Within PBEsol, MoRu (space group P-3m1, No. 164) (on the lattice of RuIr) is found to have a density of states within about 0.2 eV of the Fermi energy of 0.873 states/eV per atom and a mean carrier speed at the Fermi energy of 4.571 10⁵ m/s.